With DFT-r2SCAN, we obtain for EuSnSbO6 [P312] an averaged Eu self-IFC of 165 N/m, an averaged Sn self-IFC of 437 N/m, an averaged Sb self-IFC of 579 N/m and an averaged O self-IFC of 212 N/m. Calculations on K6MgBr8 [Fm-3m] with r²SCAN+rVV10 yield an averaged K self-IFC of 33 N/m, an averaged Mg self-IFC of 59 N/m and an averaged Br self-IFC of 40 N/m. Calculations on YTe2 [P4/nmm] with r²SCAN+rVV10 yield an averaged Y self-IFC of 72 N/m and an averaged Te self-IFC of 80 N/m. With DFT-r2SCAN, we obtain for Cu2BeGeS4 [I-42m] an averaged Cu self-IFC of 77 N/m, an averaged Be self-IFC of 113 N/m, an averaged Ge self-IFC of 228 N/m and an averaged S self-IFC of 169 N/m. Calculations on Ba(NH3)(BH4)2 [Pnma] with DFT-r2SCAN yield an averaged Ba self-IFC of 73 N/m, an averaged B self-IFC of 499 N/m, an averaged N self-IFC of 801 N/m and an averaged H self-IFC of 176 N/m. Calculations on Cd2GeSiP4 [I-4] with DFT-r2SCAN yield an averaged Cd self-IFC of 96 N/m, an averaged Ge self-IFC of 206 N/m, an averaged Si self-IFC of 234 N/m and an averaged P self-IFC of 184 N/m. With DFT-r2SCAN, we obtain for BaRu(AsO4)2 [P-3] an averaged Ba self-IFC of 56 N/m, an averaged Ru self-IFC of 560 N/m, an averaged As self-IFC of 721 N/m and an averaged O self-IFC of 252 N/m. Calculations on Sr2Ru7O18 [P-1] with DFT-r2SCAN yield an averaged Sr self-IFC of 56 N/m, an averaged Ru self-IFC of 484 N/m and an averaged O self-IFC of 211 N/m. Calculations on CsRbCa2Bi2 [P4mm] with r²SCAN+rVV10 yield an averaged Cs self-IFC of 21 N/m, an averaged Rb self-IFC of 15 N/m, an averaged Ca self-IFC of 64 N/m and an averaged Bi self-IFC of 59 N/m. Calculations on CuGaF6 [R-3] with DFT-r2SCAN yield an averaged Cu self-IFC of 386 N/m, an averaged Ga self-IFC of 327 N/m and an averaged F self-IFC of 148 N/m. With DFT-r2SCAN, we obtain for Ba4InIrO8 [Cmmm] an averaged Ba self-IFC of 102 N/m, an averaged In self-IFC of 279 N/m, an averaged Ir self-IFC of 637 N/m and an averaged O self-IFC of 144 N/m. With r²SCAN+rVV10, we obtain for AgZnGaSe3 [Cm] an averaged Ag self-IFC of 55 N/m, an averaged Zn self-IFC of 100 N/m, an averaged Ga self-IFC of 151 N/m and an averaged Se self-IFC of 139 N/m.